A (010)-oriented surface of arsenopyrite-type RuSbTe (terminated by SbTe over 2 Ru, from the bulk band edges) was studied in HSE06 hybrid DFT, where its surface electron affinity equals 4.0 eV.